DFT results

* BaMg2(BO3)2 (space group P-1), (001) surface, ending in MgO over B: r2SCAN occupied surface-state energy referenced to the valence band top 0.33 eV, isotropic part of the surface stress tensor (positive for tension) -0.9 N/m
* Y2FeC2 (space group Pnma): r2SCAN bulk modulus K 108 GPa
* Ba2GaSn3 (space group Cm), (20-1) surface, ending in Sn over Ba: r2SCAN work function 3.65 eV
* L12 TiIr₃ (space group Pm3̄m, no. 221), at a pressure of 20 GPa: PBEsol (remark: without LO-TO splitting) highest optical phonon frequency at Γ 253 1/cm
* monoclinic DyWO₄Cl (space group C2/m, no. 12): r2SCAN constant-volume specific heat capacity at 298 K 0.309 kJ/(kg K)
* CaPdPtGe2 (space group I-4m2): r2SCAN shear modulus 25.3 GPa, tensile modulus 70.1 GPa, Poisson's coefficient ν 0.38, calculated density 8.59 g cm⁻³, bulk modulus B 99.1 GPa, AU 3.3
* orthorhombic NiPd₂O₃ (space group Cccm, no. 66), temperature: 300: Boltzmann equation in PET-MAD, on a structure that the potential relaxed and DFT didn't orientationally averaged κph at T = 300 K from the BTE with MLIP force constants 57.31 W/m·K, κL along the highest-κL direction (BTE, MLIP, 300 K) 63.31 W/m·K, phonon thermal conductivity κph in the direction where it is lowest, from the Boltzmann equation with an ML potential at 300 K 48.92 W/m·K, lattice thermal conductivity anisotropy ratio κ_max/κ_min at 300 K (BTE, machine-learned potential) 1.29, average isotopically pure lattice thermal conductivity at 300 K (BTE, machine-learning potential) 64.59 W/m·K, mode-averaged relative phonon linewidth ⟨Γ/ω⟩ (MLFF + BTE, 300 K) 0.33 %
* rhombohedral Ca₃MoO₆ (space group R3̄, no. 148), (112̄0)-oriented surface, terminated by CaO (out of CaO₂) over 2 O, Ca, 2 O, 2 Mo, 2 O, Ca, 2 O, CaO₂ and 2 Ca, from the bulk band edges: HSE06 surface ionisation energy 6.52 eV
* Ca2ZnWO6 (space group C2/m): r2SCAN Zn 3d orbital occupancy per atom 9.9, occupied Zn 3d band center relative to the valence band maximum -4.12 eV, W 5d orbital occupancy per atom 3.1, occupied W 5d band center relative to the valence band maximum -4.54 eV, O 2p orbital occupancy per atom 5.1, occupied O 2p band center relative to the valence band maximum -2.47 eV
* orthorhombic PtSnTe (space group Pca2₁, no. 29): HSE06+SOC S_undoped(300 K) with DOS scattering -15 μV K⁻¹, S_undoped(600 K) with DOS scattering -73 μV K⁻¹, S_undoped(900 K) with DOS scattering -84 μV K⁻¹
* triclinic CuFe₂H₂As₂O₁₀ (space group P1̄, no. 2): r2SCAN+U main component Vzz of the EFG tensor at Cu -14.5 ×10²¹ V/m², EFG asymmetry parameter η at the Cu site 0.47, Cu quadrupolar coupling constant CQ (absolute value) 77.1 MHz, position of the highest-frequency peak in the copper NQR spectrum 39.9 MHz, main component Vzz of the EFG tensor at Fe 5.65 ×10²¹ V/m², EFG asymmetry parameter η at the Fe site 0.92
* Li2CdTiO4 (space group P2/c): r2SCANh ΔEf -2.42 eV/atom
* chalcopyrite CuBSe₂ (space group I4̄2d, no. 122): HSE06 lowest zone-centre optic mode frequency (negative when imaginary) 74.60 1/cm
* La6Bi5Se (space group C2/m): r2SCAN+rVV10 bulk resistivity times mean free path along the axis where the product is largest 50.0 ×10⁻¹⁶ Ω m²
* trigonal Na₂UF₆ (space group P3̄, no. 147), (101̄0)-oriented surface, terminated by a half layer of Na over 2 F: r2SCAN+U occupied surface-state energy referenced to the valence band top 0.48 eV, isotropic part of the surface stress tensor (positive for tension) 0.2 N/m
* rhombohedral Y₇OsBr₁₂ (space group R3̄, no. 148): r2SCAN+rVV10 ⟨q_Bader⟩(Y) 1.78 e, ⟨q_Bader⟩(Os) -3.27 e, ⟨q_Bader⟩(Br) -0.77 e